Calculated properties

Cd2ZnSe3 (P3m1, #156) | PET-OMAD-S (machine-learned potential) | unit cell volume: 157.0 Å³ | number of formula units Z: 1 | volume per atom: 26.17 Å³
MoW3Se8 (P-6m2, #187) | rVV10 | conventional cell volume (12 atoms): 276.4 Å³
CsInBr2 (R-3m, #166) | LDA | cell volume (hexagonal axes, 12 atoms): 459.7 Å³
ZrNb3O8 (C222, #21) | MACE-MPA-0 (machine-learned potential) | cell volume: 320.0 Å³ | number of formula units Z: 2 | volume per atom: 13.33 Å³
EuBi3 (P4/mmm, #123) | SevenNet-l3i5 (machine-learned potential) | volume of the conventional unit cell (Z = 1): 127.3 Å³
MgBeSe2 (P3m1, #156) | r²SCAN | conventional cell volume: 86.38 Å³ | number of formula units Z: 1
Mn3Ge5 (P-4n2) | r²SCAN | unit cell volume (Z = 4): 481.6 Å³ | volume per atom: 15.05 Å³
LiRh4In3Ga2 (Cmmm) | r²SCAN | cell volume (Z = 2): 308.0 Å³
Cs2AgNbO4 (I-4, #82) | r²SCAN | volume of the conventional unit cell: 342.4 Å³ | number of atoms in the cell: 16
Nb2MoSe (P4mm, #99) | r²SCAN | unit-cell volume (8 atoms): 148.8 Å³
CaRhZn2 (R3m, #160) | r²SCAN | unit-cell volume (hexagonal axes, 12 atoms): 243.2 Å³ | volume per atom: 20.26 Å³
PtCo3 (Imm2, #44) | PET-OMat-S (machine-learned potential) | cell volume V: 97.89 Å³ | number of atoms in the cell: 8
Ti2BeZn (Fm-3m) | r²SCAN | unit-cell volume (16 atoms): 224.2 Å³
Al5PSb4 (R3m, #160) | HSE06 | cell volume (hexagonal axes): 823.9 Å³ | number of formula units Z: 3 | volume per atom: 27.46 Å³
MnIr2Au (Pmm2, #25) | PBE (remark: not the ground state) | volume of the unit cell (Z = 1): 60.65 Å³
Na2PbSe2 (P-3m1, #164) | HSE06 | volume of the unit cell (5 atoms): 136.8 Å³
La2B3C5 (Amm2) | PBE | unit cell volume (Z = 2): 228.4 Å³
L21 CeAu2In | r²SCAN | volume of the unit cell (16 atoms): 360.8 Å³
rhombohedral LaFeO3 | r²SCAN | unit cell volume (hexagonal axes): 366.5 Å³ | number of atoms in the cell: 30
Cu3VO4 (I-42m, #121) | HSE06 | unit cell volume (16 atoms): 189.8 Å³ | volume per atom: 11.86 Å³
MgScS2 (R-3m) | r²SCAN | unit cell volume (hexagonal axes): 212.2 Å³ | number of formula units Z: 3
ZrSnS4 (Pmn21, #31) | rev-vdW-DF2 | volume of the unit cell: 276.9 Å³ | number of formula units Z: 2
Hg3In3AsP2Se3 (Cm, #8) | HSE06 | unit cell volume: 668.1 Å³ | number of formula units Z: 2 | volume per atom: 27.84 Å³
InGaSe (C2/m, #12) | r²SCAN+rVV10 | cell volume V (12 atoms): 315.6 Å³ | volume per atom: 26.30 Å³